Calculated properties

r²SCAN gives Zr2Cu2GeSiAs2 (P-4m2, No. 115) a distance to the convex hull of 24 meV per atom, an E_coh per atom of 4.85 eV atom⁻¹, an electronic DOS g(EF) of 0.15 per eV per atom, a band-structure Sommerfeld coefficient γ_band of 2.80 mJ/(mol K²) and a D_calc of 7.09 g cm⁻³.